Computed values

formula  symmetry  system  theory  remark  result
CaCdSn  P-62m  electrons  r2SCAN with spin–orbit coupling  The undoped crystal's own electrons and holes change the coefficient by 10 μV/K or more up to 10²⁰ per cm³ at 300 K, up to 10²¹ at 600 K and up to 10²¹ at 900 K, and the second set's often at heavier doping and lower temperature too. Those values hang on the overlap, and on giving electrons and holes the same relaxation time. r2SCAN can close a real gap. HSE06 gives these bands no gap  maximum power factor per unit relaxation time (PF/τ) at 300 K 17 ×10¹⁰ W/(m K² s); maximum power factor per unit relaxation time (PF/τ) at 600 K 35 ×10¹⁰ W/(m K² s); maximum power factor per unit relaxation time (PF/τ) at 900 K 53 ×10¹⁰ W/(m K² s)
CaTaRu2  #123  -  DFT-r2SCAN  -  resistivity–mean free path product along the worst axis 14.8 ×10⁻¹⁶ Ω m²
Ba2HCl3  #72  -  r2SCAN+rVV10  -  electron effective mass along a 0.60 m₀; c-axis electron effective mass 1.0 m₀; me* along b 5.8 m₀
AlSe  #225  -  DFT-HSE06  -  mean density of states in a window of roughly ±0.4 eV centred on EF 0.362 states/eV per atom
SrNi4P6  #15  -  DFT-r2SCAN  -  ⟨V_Bader⟩(Sr) 16.4 Å^3; ⟨V_Bader⟩(Ni) 12.2 Å^3; ⟨V_Bader⟩(P) 16.2 Å^3
BaPdZrTe3  #11  -  r2SCAN+rVV10  -  Ba 5d contribution to N(EF) in states per eV per Ba atom 0.059; Pd 4d contribution to N(EF) in states per eV per Pd atom 0.17; Zr 4d contribution to N(EF) in states per eV per Zr atom 0.19; Te 5s contribution to N(EF) in states per eV per Te atom 0.001; Te 5p contribution to N(EF) in states per eV per Te atom 0.082
K2ThPbSeS3  #6  -  DD-r2SCANH+SOC  -  theoretical energy band gap 3.1 eV
ZrNi6Ga  #123  -  DFT-r2SCAN  -  Zr 4d contribution to N(EF) in states per eV per Zr atom 0.12; Ni 3d contribution to N(EF) in states per eV per Ni atom 0.63; Ga 4s contribution to N(EF) in states per eV per Ga atom 0.012; Ga 4p contribution to N(EF) in states per eV per Ga atom 0.085
FeCoNi3  #156  Ru-for-Co substitution (next to 6 Co, 3 Fe and 3 Ni), doped with 12.5% ruthenium  DFT-r2SCAN  -  maximum spin magnetic moment on a single atom 2.780 μB
LaSc2Ga3  P4/mmm  +1.6% biaxial strain in the (001) plane  DFT-PBEsol  -  mean density of states in a window of roughly ±0.2 eV centred on EF 0.514 states/eV per atom; strain-induced change in total energy 3.147 meV per atom; mean in-plane stress σ∥ (positive = tensile) 1.510 GPa
KGdGe2O6  #15  -  DFT-r2SCAN  -  absolute value of eQV_zz/h at the gadolinium nucleus 448 MHz; max. NQR freq. (Gd) 225 MHz; electric field gradient (EFG) Vzz at germanium nuclei -9.19 ×10²¹ V/m²; germanium electric field gradient (EFG) asymmetry parameter 0.18; absolute value of eQV_zz/h at the germanium nucleus 43.5 MHz; max. NQR freq. (Ge) 7.24 MHz
Rb2CrBrCl3  #41  -  r2SCAN+U+rVV10  -  electric field gradient (EFG) Vzz at chromium nuclei -5.10 ×10²¹ V/m²; chromium electric field gradient (EFG) asymmetry parameter 0.16; absolute value of eQV_zz/h at the chromium nucleus 18.5 MHz; max. NQR freq. (Cr) 9.29 MHz; electric field gradient (EFG) Vzz at bromine nuclei 14.4 ×10²¹ V/m²; bromine electric field gradient (EFG) asymmetry parameter 0.13
Cs2InCrF6  #225  -  r2SCAN+U shifted to the HSE06 gap  -  long-wavelength index of refraction 1.71; optical permittivity ε_opt 2.94; optical constant n at 589 nm 1.76; Abbe's number 22; E_onset (direct absorption, α = 1/μm) 4.50 eV; theoretical offset of the absorption onset above the band gap 0.02 eV
Y3AlSi3  Cmcm  -  DFT-r2SCAN  -  elastic constant C11 168 GPa; elastic constant C12 52.1 GPa; elastic constant C13 56.3 GPa; elastic constant C22 192 GPa; elastic constant C23 38.7 GPa; elastic constant C33 179 GPa
HfBe5  #191  -  DFT-r2SCAN  -  formation energy from the elements -0.3 eV/atom
Cs2SnBrCl5  #107  -  G0W0 with spin-orbit coupling  -  theoretical energy band gap 5.0 eV
Zr4NiCo  #97  -  PBEsol+DMFT  -  largest local d moment surviving at long times in the paramagnet 0.156 μB; largest instantaneous d-electron local moment 1.438 μB; QP mass enhancement 1.087
Tl2HfSe3  #11  -  r2SCAN+rVV10  -  vibrational free energy at 50 K 16 meV per atom; vibrational free energy at 100 K 7 meV per atom; vibrational free energy at 200 K -26 meV per atom; vibrational free energy at 298 K -70 meV per atom; vibrational free energy at 600 K -251 meV per atom; vibrational free energy at 1000 K -551 meV per atom
Bi3SbTe6  #166  Sb vacancy defect, under the most favorable growth conditions for the defect  r2SCAN+rVV10 with HSE06 band edges  -  formation energy at the VBM for charge state +3 1.64 eV; formation energy at the VBM for charge state +2 1.41 eV; formation energy at the VBM for charge state +1 1.10 eV; formation energy at the VBM for charge state 0 1.72 eV; formation energy at the VBM for charge state -3 1.82 eV
Pm3Er(10-11) slab  #194  -  DFT-r2SCAN  -  surface energy 1.0 J/m2
Mg6Ir2Zn  P42/mnm  -  DFT-r2SCAN  -  Ir 5d contribution to N(EF) in states per eV per Ir atom 0.39; Zn 3d contribution to N(EF) in states per eV per Zn atom 0.003
Sr3FeO4F  #140  -  DFT-HSE06  -  size of the largest magnetic moment inside any iron atomic sphere 3.74 μB; size of the largest magnetic moment inside any oxygen atomic sphere 0.18 μB
Co12Ni9Te4  #99  -  DFT-r2SCAN  the magnetic order is undecided  maximum magnetic moment on an individual atom 2.07 μB; μ_0M_s 0.93 T; Fermi-level spin polarization magnitude 29 %; FM stabilisation energy against the most favourable competing order 1 meV per magnetic atom
VIrAl2  #123  -  PET-OMAD-S (machine-learned potential)  -  min. optical phonon freq. at Γ (imag. as negative) 73.11 cm^-1